Calculated properties

1. LN-type ZnSnO3: r²SCAN+rVV10 density 6.91 g/cm³, energy above competing phases 23 meV/atom, cohesive energy 4.55 eV/atom
2. Cs3NF6 [P-1]: r2SCAN density 3.81 g/cm³, cohesive energy 2.99 eV/atom
3. orthorhombic CoNbTe2 [Cmce, no. 64]: r²SCAN+rVV10 density 7.44 g/cm³, cohesive energy 4.57 eV/atom, states at Fermi level 0.54 per eV per atom
4. orthorhombic Ag3B5O9 [P212121, no. 19]: r2SCAN density 4.96 g/cm³, energy above competing phases -7 meV/atom, cohesive energy 5.79 eV/atom
5. tetragonal SrLa2Se4 [I-42d, no. 122]: r2SCAN density 5.87 g/cm³, energy above competing phases -6 meV/atom, cohesive energy 5.19 eV/atom
6. cubic YIrH3 [Pm-3m, no. 221]: PBEsol density 9.70 g/cm³, states at Fermi level 0.317 per eV per atom
7. orthorhombic Nb2TeSI2 [Imm2, no. 44]: r²SCAN+rVV10 density 6.14 g/cm³, energy above competing phases 10 meV/atom, cohesive energy 4.50 eV/atom
8. hexagonal GdPdSb [P63mc, no. 186]: PBE density 9.20 g/cm³, energy above competing phases 24 meV/atom, cohesive energy 4.44 eV/atom, states at Fermi level 0.10 per eV per atom
9. orthorhombic LuZn2 [Imma, no. 74]: r2SCAN density 9.15 g/cm³, energy above competing phases -44 meV/atom, cohesive energy 2.84 eV/atom, states at Fermi level 0.44 per eV per atom
10. LiScZn2Sn2 [P3m1], no spin: r2SCAN density 5.82 g/cm³, cohesive energy 2.92 eV/atom, states at Fermi level 0.13 per eV per atom
11. tetragonal CrPt5As [P4/mmm, no. 123]: PBE density 16.27 g/cm³, energy above competing phases 33 meV/atom, cohesive energy 5.20 eV/atom, states at Fermi level 0.94 per eV per atom
12. La2ZnSnO6 [P21/c]: r2SCAN density 7.05 g/cm³, energy above competing phases 19 meV/atom, cohesive energy 5.74 eV/atom
13. orthorhombic Nb2BeN [Cmcm, no. 63]: r2SCAN density 7.31 g/cm³, energy above competing phases 117 meV/atom, cohesive energy 6.09 eV/atom, states at Fermi level 0.31 per eV per atom
14. orthorhombic Ca2Ir [Cmce, no. 64]: r2SCAN density 5.62 g/cm³, cohesive energy 4.06 eV/atom, states at Fermi level 0.41 per eV per atom
15. Cs2BaI4 [Pbam], no spin: PBE density 3.72 g/cm³, cohesive energy 2.91 eV/atom; vs expt.: Cs2BaI4 (phase not stated): density = 4.5 g/cm³ (Eu-doped)
16. cubic Cs2KRhF6 [Fm-3m, no. 225]: r²SCAN+rVV10 density 4.78 g/cm³, energy above competing phases -55 meV/atom, cohesive energy 4.07 eV/atom; vs expt.: density = 4.59 g/cm³ (elpasolite, powder)
17. hexagonal ZrO: r2SCAN density 6.92 g/cm³, energy above competing phases -42 meV/atom, cohesive energy 7.17 eV/atom, states at Fermi level 0.02 per eV per atom
18. rhombohedral Tl2HgSb2Te5 [R3m, no. 160]: r²SCAN+rVV10 density 7.23 g/cm³, energy above competing phases 40 meV/atom, cohesive energy 2.54 eV/atom
19. tetragonal ScFeC2 [P4/nmm, no. 129]: r2SCAN density 5.00 g/cm³, energy above competing phases 37 meV/atom, cohesive energy 6.27 eV/atom, states at Fermi level 0.27 per eV per atom
20. Y2Mn3Cu [R-3m]: r²SCAN+rVV10 density 5.92 g/cm³, cohesive energy 3.95 eV/atom, states at Fermi level 0.75 per eV per atom
21. orthorhombic RbCu2F5 [Pmc21, no. 26]: r2SCAN density 3.76 g/cm³, energy above competing phases 100 meV/atom, cohesive energy 3.69 eV/atom
22. hexagonal TbYCl6 [P-6, no. 174]: vdW-DF-cx density 4.14 g/cm³, energy above competing phases -11 meV/atom
23. rhombohedral Lu2Co15Ni2 [R-3m, no. 166]: r2SCAN density 9.58 g/cm³, energy above competing phases 27 meV/atom, cohesive energy 4.77 eV/atom, states at Fermi level 0.86 per eV per atom
24. orthorhombic KTiF3 [Pnma, no. 62]: r²SCAN+U density 3.23 g/cm³, energy above competing phases 36 meV/atom
25. orthorhombic ScWN3 [Pnma, no. 62]: r2SCAN density 8.28 g/cm³, cohesive energy 6.35 eV/atom
26. trigonal Rh2Ir3Si3 [P-3m1, no. 164], no spin: PBE density 12.54 g/cm³, cohesive energy 6.51 eV/atom, states at Fermi level 0.43 per eV per atom
27. Cs5Co3O8 [I-4]: r²SCAN+U density 4.75 g/cm³
28. NbSeS3 [P-1]: r²SCAN+rVV10 density 3.96 g/cm³, energy above competing phases 53 meV/atom, cohesive energy 4.47 eV/atom
29. rhombohedral TlIO3 [R3m, no. 160]: r2SCAN density 6.79 g/cm³, energy above competing phases -8 meV/atom, cohesive energy 2.93 eV/atom; vs expt.: density = 6.8 g/cm³ (trigonal)
30. Cs4CoO2I [C2/c]: r2SCAN density 4.67 g/cm³, cohesive energy 3.00 eV/atom
31. monoclinic LiMn2Sn2S8 [C2, no. 5]: r2SCAN density 3.78 g/cm³, cohesive energy 3.68 eV/atom, states at Fermi level 0.09 per eV per atom
32. tetragonal Cr5B3 [I4/mcm, no. 140]: PBE density 6.61 g/cm³, energy above competing phases -10 meV/atom, cohesive energy 5.34 eV/atom, states at Fermi level 0.78 per eV per atom